Within r²SCAN, In3PAs2 (space group I-4m2) is found to have a unit cell volume (12 atoms) of 330.5 Å³.

tetragonal MnIr2Co (space group No. 123) was studied in SevenNet-0 (machine-learned potential), where its unit cell volume equals 51.10 Å³ and its number of atoms in the cell equals 4.

triclinic Co7RhZn4B4 (space group No. 1) was studied in PBEsol, where its unit cell volume (Z = 1) equals 159.8 Å³.

Within GFN1-xTB (tight binding), CuPt-ordered InGaP2 (space group No. 160) is found to have a cell volume V (hexagonal axes, 12 atoms) of 289.4 Å³.